MgAuAl4 in C2/m was studied in DFT-HSE06, where its lowest optical phonon at the zone centre (negative if imaginary) equals 55.56 cm⁻¹.
Within SevenNet-l3i5 (machine-learned potential), B1 InN (-2.4% (001) biaxial strain, out-of-plane dimension fixed) is found to have a lowest optical phonon at the zone centre (negative if imaginary) of 238.6 cm⁻¹.